Calculations on Cl6 Cs1 Fe2 Tl1 (space group C2/c) with r2SCAN+U+rVV10 yield a nearest-neighbour bond length d(Fe–Cl) of 2.26 Å, a nearest-neighbour bond length d(Tl–Cl) of 3.08 Å and a nearest-neighbour bond length d(Cs–Cl) of 3.53 Å.
Calculations on N4 Ta1 Zr3 (space group R-3m) with r2SCAN meta-GGA yield a plasma frequency of 7.91 eV, a root mean square (RMS) electron velocity on the Fermi surface of 9.14 ×10⁵ m/s, a ρλ of 7.48 ×10⁻¹⁶ Ω m², a lowest plasma frequency ω_p of 7.84 eV, a Drude plasma energy (maximum over directions) of 7.95 eV and a resistivity–mean free path product along the best axis of 7.24 ×10⁻¹⁶ Ω m².
With r2SCAN meta-GGA, we obtain for O7 Sb3 (space group Imma) an interband part of Im ε(ω) at a photon energy of 3 eV of 2.3 and an interband part of Im ε(ω) at a photon energy of 5 eV of 1.8.
Calculations on Bi1 In2 Ir1 O8 (space group Cmmm) (+1.6% biaxial strain in the (001) plane) with DFT (PBEsol) yield a magnetic moment of 0.13 μ_B/atom.
Calculations on ScPaTi2O8 (space group I-4) with r2SCAN shifted to the HSE06 gap yield a real part of the refractive index at 589 nm with the electric field perpendicular to c of 2.36 and a refractive index n_c at 589 nm of 2.25.
With r2SCAN+rVV10, we obtain for InP(100) (F-43m)/Rb2P3(111) (Fmmm) an interfacial work of separation of 0.56 J/m^2, a shortest distance across the interface of 2.68 Å and a potential step due to the interface dipole of 2.07 eV.
With HSE06 + SOC, we obtain for Cd0.3125Mg0.6875S/Ge on GaAs(110) a band offset VBM(Cd0.3125Mg0.6875S) − VBM(Ge) of -2.693 eV, a computed band gap E_g of Cd0.3125Mg0.6875S of 3.524 eV and a computed band gap E_g of Ge of 0.711 eV.
With r2SCAN meta-GGA, we obtain for B1 Fe1 La1 N1 (space group P4/nmm) an interband part of Im ε(ω) at a photon energy of 3 eV of 9.5 and an interband part of Im ε(ω) at a photon energy of 5 eV of 5.5.